Mo3Cu (space group Pm-3m) | DFT-PBEsol | density 10.19 g/cm³ | mean distance to the nearest neighbour 2.725 Å | lattice constant a 3.854 Å | mean distance from the Cu site to its 12 nearest neighbours 2.725 Å
infinite-layer SrFeO2 (space group P4/mmm) | DFT-r2SCAN | density 5.31 g/cm³ | energy above competing phases 71 meV/atom | cohesive energy 5.28 eV/atom
SrMo₂As₂ (space group I4/mmm) | DFT-r2SCAN | density 6.76 g/cm³ | energy above competing phases 91 meV/atom | cohesive energy 4.33 eV/atom | states at Fermi level 0.62 per eV per atom
Li₂Mg₄GeAs₂ (space group P-3m1) | DFT-r2SCAN | density 3.02 g/cm³ | energy above competing phases 12 meV/atom | cohesive energy 2.88 eV/atom
Sr₂LaSbO₆ (space group P2₁/c) | DFT-r2SCAN | density 5.85 g/cm³ | energy above competing phases -5 meV/atom | cohesive energy 5.56 eV/atom; vs measured: Sr2LaSbO6 (cubic, Fm-3m): density = 5.91 g/cm³
lanthanum orthotantalate (space group Cmc2₁) | DFT-r2SCAN | density 7.76 g/cm³ | energy above competing phases -49 meV/atom | cohesive energy 7.39 eV/atom
Ca₂Ag₁₁Al₆ (space group R-3m) | DFT-r2SCAN | density 6.77 g/cm³ | cohesive energy 3.20 eV/atom | states at Fermi level 0.27 per eV per atom
Pd2Sb (space group P21/m), no spin | DFT-r2SCAN | density 10.53 g/cm³ | cohesive energy 4.01 eV/atom | states at Fermi level 0.434 per eV per atom; vs measured: Pd2Sb (naldrettite, Cmc21): density = 10.694 g/cm³ (calculated from X-ray cell)
BaPdF4 (space group P42/mmc) | r2SCAN+rVV10 | density 4.46 g/cm³ | energy above competing phases 64 meV/atom | cohesive energy 4.48 eV/atom; vs measured: BaPdF4 (KBrF4 type, I4/mcm): density = 5.16 g/cm³ (X-ray)
rubidium calcium tantalate (space group Amm2) | DFT-r2SCAN | density 6.26 g/cm³ | energy above competing phases 28 meV/atom | cohesive energy 6.72 eV/atom
Pt₂H (space group Cm), without spin polarization | r2SCAN+rVV10 | density 18.15 g/cm³ | cohesive energy 4.81 eV/atom | states at Fermi level 0.48 per eV per atom
corundum-type thulium sesquisulfide | DFT-PBE | density 5.89 g/cm³ | energy above competing phases 20 meV/atom; vs measured: Tm2S3 (phase not stated): density = 6.27 g/cm³ (pycnometry)
TlLu(SeO3)2 (space group P-3m1) | DFT-r2SCAN | density 4.99 g/cm³ | energy above competing phases 50 meV/atom | cohesive energy 4.47 eV/atom
Tl₆UO₁₂ (space group R-3) | DFT-r2SCAN | density 10.18 g/cm³ | energy above competing phases 4 meV/atom | cohesive energy 4.03 eV/atom
LiTa₃N₄ (space group Pmma) | DFT-r2SCAN | density 12.52 g/cm³ | energy above competing phases 14 meV/atom | cohesive energy 6.94 eV/atom | states at Fermi level 0.061 per eV per atom
ordered Hf₀.₅Ti₀.₅C (space group P4/mmm) | DFT-PBEsol | density 9.315 g/cm³ | mean distance to the nearest neighbour 2.229 Å | mean distance from Ti to its 6 nearest neighbours 2.235 Å | mean distance from Hf to its 6 nearest neighbours 2.235 Å
BNH2 (space group R3m) | DFT-r2SCAN | density 1.70 g/cm³ | energy above competing phases 57 meV/atom | cohesive energy 4.55 eV/atom; vs measured: BNH2 (tetragonal, P41212): density = 1.115 g/cm³ (115 K, calculated from lattice parameters)
TiMoC₂ (space group I4₁/amd) | DFT-r2SCAN | density 6.86 g/cm³ | energy above competing phases 125 meV/atom | cohesive energy 6.89 eV/atom | states at Fermi level 0.46 per eV per atom
Li2Mn3O7 (space group C2/m) | r2SCAN+U | density 4.13 g/cm³
WMoBr₄Cl₂ (space group C2/m) | r2SCAN+U+rVV10 | density 4.90 g/cm³ | energy above competing phases 30 meV/atom
Ba₅Tl₅Pb (space group P-6m2) | DFT-r2SCAN | density 7.66 g/cm³ | energy above competing phases 72 meV/atom | cohesive energy 2.64 eV/atom | states at Fermi level 0.44 per eV per atom
ZrO2 (space group Pca21) | DFT-PBE | density 5.88 g/cm³ | energy above competing phases 24 meV/atom | cohesive energy 7.54 eV/atom; vs measured: ZrO2 (phase not stated): density = 6.1 g/cm³ (structural zirconia ceramic), cohesive energy = 7.573 eV per atom (heats of formation)
Ba₂AuP (space group Fm-3m) | DFT-r2SCAN | density 6.82 g/cm³ | energy above competing phases 41 meV/atom | cohesive energy 3.78 eV/atom
Sc3NiAl5 (space group P-62m) | DFT-r2SCAN | density 3.45 g/cm³ | cohesive energy 4.44 eV/atom | states at Fermi level 0.30 per eV per atom